{"formula": "LaAuZn2", "sg": "Cmcm", "xc": "MACE-MPA-0 (machine-learned potential)", "unit cell volume (Z = 4) [Å³]": 340.5}